Calculated properties

* CoNi (space group Pm3̄m): hybrid DFT (HSE06) (remark: doubtful: it includes the strain energy of another functional's geometry) total energy with respect to the P4/nmm structure 9.33 meV atom⁻¹